compound	symmetry	theory	result
LiCaSeCl	R3m	PET-OMAD-S (machine-learned potential)	volume of the conventional unit cell (hexagonal axes) 350.4 Å³; number of formula units Z 3
RhAu₃Sn₄	P2/m	r2SCAN+rVV10	volume of the conventional unit cell 171.0 Å³; number of atoms in the cell 8
lithium pyrophosphate (Li₄P₂O₇)	P1̄	r²SCAN	volume of the conventional unit cell (Z = 2) 283.1 Å³
CaAgF₄	I4/mcm	r²SCAN	volume of the conventional unit cell 328.1 Å³; number of formula units Z 4
CoMnO₂	Pna2₁	r2SCAN+U	volume of the conventional unit cell 201.8 Å³; number of formula units Z 4
orthorhombic barium orthosilicate	-	PET-MAD (a learned potential that was trained on r2SCAN), at its own relaxed structure and not DFT's	volume of the conventional unit cell (Z = 4) 448.6 Å³
lithium tetraiodoaluminate (LiAlI₄)	I4̄	HSE06	volume of the conventional unit cell 522.5 Å³; number of formula units Z 2
ScSb₃Se₂Te₄	Pm	HSE06+D3(BJ)	volume of the conventional unit cell 283.0 Å³; number of atoms in the cell 10
ZrSi₄C₂Ge₃	R3m	rev-vdW-DF2	volume of the conventional unit cell (hexagonal axes, 30 atoms) 491.5 Å³
NbPt₃	I4/mmm	PBEsol	volume of the conventional unit cell (8 atoms) 123.0 Å³; volume per atom 15.38 Å³
BaCaNb₂O₆	Pmn2₁	r²SCAN	volume of the conventional unit cell 263.8 Å³; number of formula units Z 2; volume per atom 13.19 Å³
Cd₃Sc₃As₃Se₂S	Cm	r²SCAN	volume of the conventional unit cell 671.0 Å³; number of formula units Z 2